Simulation summary

Compound & Symmetry & System & Method & Constant-volume heat capacity at 298 K (r2SCAN, harmonic approximation) [J/(mol K)] & experiment \\
\hline
C49 hafnium disilicide (HfSi2) & - & - & r2SCAN, harmonic, at constant volume & 65.7 & heat capacity 66.53 J/(mol K) (298.15 K) \\
GeIrTb & Pnma & element: Ge & r2SCAN, harmonic, at constant volume & 72.0 & - \\
GeIn$_2$N$_4$Zn & I$\bar{4}$2m & - & r2SCAN, harmonic, at constant volume & 148.8 & - \\
AlC$_2$Hf$_3$ MAX phase & P6$_3$/mmc & - & r2SCAN, harmonic, at constant volume & 120.6 & - \\
In$_2$Pt$_2$Sc & P$\bar{3}$m1 & - & r2SCAN, harmonic, at constant volume & 120.0 & - \\
kyawthuite (bismuth antimonate) (BiSbO4) & - & - & r2SCAN, harmonic, at constant volume & 114.6 & - \\
chalcopyrite magnesium silicon arsenide (MgSiAs2) & - & element: Mg & r2SCAN+rVV10, harmonic, at constant volume & 88.4 & - \\
beryllium dihydride (BeH2) & P4$_2$/mnm & - & r2SCAN, harmonic, at constant volume & 27.3 & - \\
CuAu-I-type AsGa$_2$Sb & - & - & r2SCAN+rVV10, harmonic, at constant volume & 94.0 & - \\
PbFCl-type zirconium oxide sulfide (ZrOS) & - & - & r2SCAN, harmonic, at constant volume & 60.9 & - \\
Pb$_4$SnTe$_5$ & R$\bar{3}$m & - & r2SCAN+rVV10, harmonic, at constant volume & 247 & - \\
F$_2$O$_2$Sr$_2$ & C2/m & - & r2SCAN, harmonic, at constant volume & 130.2 & - \\